MnFeI6 (space group C2/m) / r2SCAN+U+rVV10 / abs(m_spin) on Mn (SOC): 4.39 μB / abs(m_spin) on Fe (SOC): 3.84 μB / abs(m_spin) on I (SOC): 0.12 μB
Pb2Sn2HgS5 (space group Cm), -0.75% biaxial strain in the (010) plane / TASK / computed energy band gap: 1.3 eV